Simulation summary

LuBeAlC2 (space group P3m1, #156) | DFT (r2SCAN) | cell volume V (Z = 1): 55.40 Å³
fergusonite LuNbO4 | DFT-PBEsol | cell volume V: 281.4 Å³ | number of atoms in the cell: 24
Mg3HfSn4I18 (space group P3) | hybrid DFT (HSE06) | cell volume V: 1165 Å³ | number of formula units Z: 1
Mg2Bi (space group I4/mmm) | SevenNet-l3i5 (machine-learned potential) | cell volume V (Z = 2): 154.4 Å³